Simulation summary

compound & space group & functional & remark & result \\
\hline
LaSb (100)/SnO₂ (100) junction, coincidence cell 2 & - & r2SCAN+rVV10 & this method failed a lab check: work of separation & work of separation 0.946 J/m² \\
PtRhGd & Imma, no. 74 & r2SCAN & - & states at the Fermi level 0.76 per eV per atom \\